We ran r2SCAN+U on MnCrP2O8 [P21/m] (absolute temperature 600 K) and found that its lattice thermal conductivity within one 100 nm grain (a) is 3.6 W/(m K), its lattice thermal conductivity within one 100 nm grain (b) is 3.9 W/(m K) and its lattice thermal conductivity within one 100 nm grain (c) is 3.5 W/(m K).
We ran HSE06 on the (110) surface of Mg2Sc2MnS6 [C2/m] (5.2 Å film) and found that its surface electron affinity is 3.49 eV.
When MgAg2SiSeS3 [Cm] (temperature: 300) is calculated with HSE06, the lattice thermal conductivity along c at 300 K by the Boltzmann equation in HSE06 is 1.11 W/(m K).
When GaCoU(10-10) [P-62m] (outermost layer half a plane of GaCoU, subsurface Ga) is calculated with r2SCAN, the moment within spheres of topmost atoms (U) is 2.46 μB and the moment within spheres of topmost atoms (Co) is 0.28 μB.
When Cu2GeO3 [Cm] is calculated with HSE06, the magnetic moment is 0.00 μB/atom.
We ran r2SCAN on Hg2Er [P6/mmm] and found that its plasma frequency is 5.75 eV, its rms Fermi velocity is 7.79 ×10⁵ m/s, its resistivity times mean free path is 12.2 ×10⁻¹⁶ Ω m², its lowest plasma frequency is 5.02 eV, its highest plasma frequency is 6.99 eV and its resistivity times mean free path along best axis is 8.23 ×10⁻¹⁶ Ω m².
When CsGeB3O7 [Pna21] is calculated with r2SCAN, the largest Pockels coefficient is 1.60 pm/V, the largest n3r is 6.68 pm/V and the largest n3r over the permittivity along the field is 1.25 pm/V.
When Zr6P2S [C2/m] is calculated with r2SCAN, the elastic constant (C44) is 82.7 GPa, the elastic constant (C55) is 73.4 GPa, the elastic constant (C66) is 100 GPa, the elastic constant (C15) is 9.9 GPa, the elastic constant (C25) is -3.2 GPa and the elastic constant (C35) is -12.2 GPa.